Simulation summary

Crystal & Functional & Remark & Result \\
\hline
Ga2O3 (100) [C2/m]/MnO2 (110) [P42/mnm] & r2SCAN+rVV10 with HSE06 band edges & - & VBO (Ga2O3 relative to MnO2) 0.384 eV; CBO (Ga2O3 relative to MnO2) 2.78 eV \\
RbLaS2 (10-14) [R-3m]/InP (110) [F-43m] & r2SCAN+rVV10 with HSE06 band edges & - & VBO (RbLaS2 relative to InP) -1.14 eV; CBO (RbLaS2 relative to InP) 0.90 eV \\
PbF2 (110) [Fm-3m]/AlAs (110) [F-43m] & r2SCAN+rVV10 with HSE06 band edges & - & VBO (PbF2 relative to AlAs) -3.00 eV; CBO (PbF2 relative to AlAs) 0.450 eV \\
GaO2H (100) [Pnma]/BaSnO3 (100) [Pm-3m] & r2SCAN+rVV10 with HSE06 band edges & - & VBO (GaO2H relative to BaSnO3) -0.964 eV; CBO (GaO2H relative to BaSnO3) 1.98 eV \\
BiO2 (100) [C2/c]/WSe2 (0001) [P63/mmc] & r2SCAN+rVV10 with HSE06 band edges & - & VBO (BiO2 relative to WSe2) -1.10 eV; CBO (BiO2 relative to WSe2) -0.21 eV \\
F-43m AlAs(110) on I-42d CdSiAs2(110) & r2SCAN+rVV10 & not checked against measurements & VBO (AlAs relative to CdSiAs2) -0.35 eV; CBO (AlAs relative to CdSiAs2) 0.21 eV \\
P4/nmm NdOBr(001) on F-43m InP(110) & r2SCAN+rVV10 with HSE06 band edges & 4f levels left out & VBO (NdOBr relative to InP) -2.38 eV; CBO (NdOBr relative to InP) 1.73 eV \\
InGaAs2 (112) [P-4m2] [zincblende (110)]/Cu3TaSe4 (110) [P-43m] & r2SCAN+rVV10 with HSE06 band edges & - & VBO (InGaAs2 relative to Cu3TaSe4) 0.471 eV; CBO (InGaAs2 relative to Cu3TaSe4) -1.36 eV \\
CuGaSe2 (110) [I-42d]/MgSc2S4 (110) [Fd-3m] & r2SCAN+rVV10 with HSE06 band edges & - & VBO (CuGaSe2 relative to MgSc2S4) 1.56 eV; CBO (CuGaSe2 relative to MgSc2S4) 0.313 eV \\
P-4m2 AlInP2(112) [zincblende (110)] on P-43m Cu3TaSe4(110) & r2SCAN+rVV10 with HSE06 band edges & - & VBO (AlInP2 relative to Cu3TaSe4) -0.0355 eV; CBO (AlInP2 relative to Cu3TaSe4) -0.243 eV \\
PbBr2 (001) [Pnma]/As2Te3 (001) [C2/m] & r2SCAN+rVV10 with HSE06 band edges & - & VBO (PbBr2 relative to As2Te3) -2.01 eV \\
SrMg2N2 (0001) [P-3m1]/CaMg2N2 (0001) [P-3m1] & r2SCAN+rVV10 with HSE06 band edges & - & VBO (SrMg2N2 relative to CaMg2N2) -0.0950 eV; CBO (SrMg2N2 relative to CaMg2N2) -0.456 eV \\
PbSb2O6 (10-12) [P-31m]/GaP (100) [F-43m] & r2SCAN+rVV10 with HSE06 band edges & - & VBO (PbSb2O6 relative to GaP) -1.60 eV; CBO (PbSb2O6 relative to GaP) -0.59 eV \\
B6O (10-11) [R-3m]/Cr2O3 (10-11) [R-3c], fit 2 & r2SCAN+rVV10 with HSE06 band edges & - & VBO (B6O relative to Cr2O3) 1.95 eV; CBO (B6O relative to Cr2O3) 0.213 eV \\
Pna21 CdP2(110) on Pca21 ZrO2(210) & r2SCAN+rVV10 with HSE06 band edges & - & VBO (CdP2 relative to ZrO2) 3.11 eV; CBO (CdP2 relative to ZrO2) -0.27 eV \\
ZnIn2Te4 (100) [I-4]/ZnGa2O4 (100) [Fd-3m] & r2SCAN+rVV10 with HSE06 band edges & - & VBO (ZnIn2Te4 relative to ZnGa2O4) 3.92 eV; CBO (ZnIn2Te4 relative to ZnGa2O4) 0.946 eV \\
PbCl2 (001) [Pnma]/KLuS2 (10-14) [R-3m], fit 2 & r2SCAN+rVV10 with HSE06 band edges & - & VBO (PbCl2 relative to KLuS2) -1.89 eV; CBO (PbCl2 relative to KLuS2) -0.911 eV \\
SrTiO3 (100) [Pm-3m]/Nd2O3 (0001) [P-3m1] & r2SCAN+rVV10 with HSE06 band edges & 4f levels left out & VBO (SrTiO3 relative to Nd2O3) -0.267 eV; CBO (SrTiO3 relative to Nd2O3) -2.20 eV \\
Fm-3m RbI(100) on I-42m Zr3GeO8(001) & r2SCAN+rVV10 with HSE06 band edges & - & VBO (RbI relative to Zr3GeO8) 1.78 eV; CBO (RbI relative to Zr3GeO8) 0.669 eV \\
CdZnTe2 (100) [P-4m2] [zincblende (110)]/HgCdTe2 (112) [P-4m2] [zincblende (110)], fit 4 & r2SCAN+rVV10 & not checked against measurements & VBO (CdZnTe2 relative to HgCdTe2) -0.11 eV; CBO (CdZnTe2 relative to HgCdTe2) 0.96 eV \\
CsH (111) [Fm-3m]/NdNbO4 (22-1) [C2/c] & r2SCAN+rVV10 with HSE06 band edges & 4f levels left out & VBO (CsH relative to NdNbO4) 4.65 eV; CBO (CsH relative to NdNbO4) 2.68 eV \\
Pna21 BeSiN2(010) on R-3c AlF3(11-20), fit 2 & r2SCAN+rVV10 with HSE06 band edges & - & VBO (BeSiN2 relative to AlF3) 5.09 eV; CBO (BeSiN2 relative to AlF3) 0.849 eV \\
Ag2BaS2 (0001) [P-3m1]/BaMg2P2 (0001) [P-3m1] & r2SCAN+rVV10 with HSE06 band edges & - & VBO (Ag2BaS2 relative to BaMg2P2) -0.783 eV; CBO (Ag2BaS2 relative to BaMg2P2) -0.552 eV \\
AgGaS2 (110) [I-42d]/AgAlS2 (110) [I-42d], fit 2 & r2SCAN+rVV10 & not checked against measurements & VBO (AgGaS2 relative to AgAlS2) 0.28 eV; CBO (AgGaS2 relative to AgAlS2) -0.66 eV \\
NaHoS2 (0001) [R-3m]/BaS3 (101) [P-421m] & r2SCAN+rVV10 with HSE06 band edges & 4f levels left out & VBO (NaHoS2 relative to BaS3) -0.64 eV; CBO (NaHoS2 relative to BaS3) 0.02 eV \\
CaO (100) [Fm-3m]/AlInN2 (010) [Pmc21] [wurtzite (10-10)] & r2SCAN+rVV10 with HSE06 band edges & - & VBO (CaO relative to AlInN2) -0.73 eV; CBO (CaO relative to AlInN2) 2.07 eV \\
P21/c NdPO4(001) on I41/amd LuVO4(100) & r2SCAN+rVV10 with HSE06 band edges & 4f levels left out & VBO (NdPO4 relative to LuVO4) -0.55 eV; CBO (NdPO4 relative to LuVO4) 2.54 eV \\
NaAlF4 (010) [Cmcm]/ZnO (11-20) [P63mc] & r2SCAN+rVV10 with HSE06 band edges & - & VBO (NaAlF4 relative to ZnO) -3.54 eV; CBO (NaAlF4 relative to ZnO) 3.23 eV \\
R-3m GeSb2Te4(0001) on I41/amd CaCrO4(100) & r2SCAN+rVV10 with HSE06 band edges & - & VBO (GeSb2Te4 relative to CaCrO4) 3.37 eV \\
Ca3PN (100) [Pm-3m]/Rb2HgO2 (001) [I4/mmm] & r2SCAN+rVV10 with HSE06 band edges & - & VBO (Ca3PN relative to Rb2HgO2) 3.28 eV; CBO (Ca3PN relative to Rb2HgO2) 1.51 eV \\
P3121 AlPO4(10-10) on R-3m RbLuS2(10-14) & r2SCAN+rVV10 with HSE06 band edges & - & VBO (AlPO4 relative to RbLuS2) -2.93 eV; CBO (AlPO4 relative to RbLuS2) 1.68 eV \\
RbDyS2 (10-14) [R-3m]/MoSe2 (0001) [P63/mmc] & r2SCAN+rVV10 with HSE06 band edges & 4f levels left out & VBO (RbDyS2 relative to MoSe2) 0.0103 eV; CBO (RbDyS2 relative to MoSe2) 1.75 eV \\